DFT results

V5W5Si6 (space group Cm, No. 8) by DFT (r2SCAN) -> Bader partial charge averaged over V sites 0.92 e, Bader partial charge averaged over W sites 0.08 e, Bader partial charge averaged over Si sites -0.84 e
Na2Pb3CeSe6 (space group C2/m, No. 12) by r2SCAN+rVV10 -> Bader partial charge averaged over Na sites 0.85 e, Bader partial charge averaged over Pb sites 0.97 e, Bader partial charge averaged over Ce sites 1.83 e, Bader partial charge averaged over Se sites -1.07 e